- scandium oxyfluoride [#61]: r²SCAN calculated energy gap 5.2 eV
- CsK3S2 [P-4m2]: r²SCAN+rVV10 hole effective mass in the ab plane 3.7 m_0, hole effective mass along [001] 1.8 m_0